Calculated properties

formula  symmetry  system  method  μ_n (photodiode) [cm² V⁻¹ s⁻¹]  μ_h (photodiode) [cm² V⁻¹ s⁻¹]
Bi2ThO4Cl2  I4/mmm, no. 139  wavelength: 248, thickness: 2000, diameter: 80, bias: 5, gap: HSE06, bands: semilocal  AMSET (on r²SCAN's bands)  24.0  9.6
BaAgBiSe3  P2_1/m, no. 11  -  AMSET (on r²SCAN's bands)  28.4  4.1
calcium carbodiimide  R-3m, no. 166  -  AMSET (on r²SCAN's bands)  31.5  13.1